Simulation summary

With HSE06+D3, we obtain for Sr2Ca2I3Br5 (Cm) a unit cell volume of 960.1 Å³ and a number of formula units Z of 2. With SevenNet-l3i5 (machine-learned potential), we obtain for In2Al4As5P (P3m1, trigonal) a unit cell volume (12 atoms) of 299.5 Å³. With LDA, we obtain for copper scandium chloride (CuScCl4) (I-4, tetragonal) a unit cell volume (12 atoms) of 274.5 Å³. Calculations on the Cs-Na-In-Bi compound CsNaInBi (R3m, rhombohedral) with PBEsol yield a unit cell volume (hexagonal axes, Z = 3) of 484.5 Å³. With r2SCAN, we obtain for indium gallium nitride (InGa2N3) (I-4m2, tetragonal) a unit cell volume (12 atoms) of 152.8 Å³. With r2SCAN, we obtain for CsHBr2 (I4/mcm, tetragonal) a unit cell volume of 559.6 Å³ and a number of atoms in the cell of 16. With PET-OMAD-S (machine-learned potential), we obtain for vanadia (V2O5) (I4/mmm, tetragonal) a unit cell volume of 213.0 Å³ and a number of formula units Z of 2. Calculations on Cs6CdP2Te (R-3m) with PBE yield a unit cell volume (hexagonal axes, Z = 3) of 1526 Å³. With r2SCAN, we obtain for Cd5HgS4Se2 (P3m1, trigonal) a unit cell volume of 319.6 Å³ and a number of formula units Z of 1. With PBEsol, we obtain for α-titanium(II) oxide a unit cell volume of 208.8 Å³ and a number of formula units Z of 10. Calculations on Li3Ca3SbAs2 (P-62m) with r2SCAN yield a unit cell volume of 197.8 Å³ and a number of formula units Z of 1. Calculations on SnCdGe2As4 (P1, triclinic) with PET-OMat-S (machine-learned potential) yield a unit cell volume (Z = 3) of 642.9 Å³. With HISS, we obtain for silver chromium indium oxide (Ag2CrInO4) (C2/m, monoclinic) (remark: not the ground state) a unit cell volume (16 atoms) of 211.2 Å³. Calculations on body-centered cubic metallic lithium with rev-vdW-DF2 yield a unit cell volume (2 atoms) of 40.86 Å³ and a volume per atom of 20.43 Å³. Calculations on strontium zinc tantalum oxide (Sr4Zn2Ta2O11) (Cm, monoclinic) with r2SCAN yield a unit cell volume of 513.0 Å³ and a number of formula units Z of 2. With HSE06, we obtain for neptunium(III) iodide (NpI3) (P63/m, hexagonal) (remark: not the ground state) a unit cell volume of 309.6 Å³, a number of formula units Z of 2 and a volume per atom of 38.70 Å³. Calculations on orthorhombic zinc silicon nitride with r2SCAN+rVV10 yield a unit cell volume (Z = 4) of 163.5 Å³. Calculations on magnesium zinc titanium oxide (MgZnTi2O6) (R3, rhombohedral) with r2SCAN yield a unit cell volume (hexagonal axes) of 308.1 Å³, a number of formula units Z of 3 and a volume per atom of 10.27 Å³. With GFN1-xTB (tight binding), we obtain for Ge3Sn (P-4m2, tetragonal) a unit cell volume (4 atoms) of 104.3 Å³. Calculations on α-zirconium monosilicide (Pnma, orthorhombic) with r2SCAN yield a unit cell volume (8 atoms) of 141.3 Å³. With LDA, we obtain for the Pd-Cu compound Pd2Cu3 (P4/mmm, tetragonal) a unit cell volume (Z = 2) of 123.0 Å³. Calculations on platinum indium arsenide (PtInAs) (F-43m, cubic) with r2SCAN+rVV10 yield a unit cell volume (Z = 4) of 243.0 Å³ and a volume per atom of 20.25 Å³. With r2SCAN, we obtain for the Pd-Au-Bi compound Pd5AuBi4 (Immm, orthorhombic) a unit cell volume (Z = 2) of 426.6 Å³. With PBEsol, we obtain for gold vanadium fluoride (AuVF6) (R-3, rhombohedral) a unit cell volume (hexagonal axes, Z = 3) of 334.8 Å³ and a volume per atom of 13.95 Å³.